DFT results

GeAsS (Pnna), P(S), at the chemical potential limit most favorable to the defect
functional: r2SCAN+rVV10 with HSE06 band edges
formation energy with Fermi level at valence band top (charge +1): 0.45 eV
formation energy with Fermi level at valence band top (charge 0): 1.13 eV
formation energy with Fermi level at valence band top (charge -1): 2.28 eV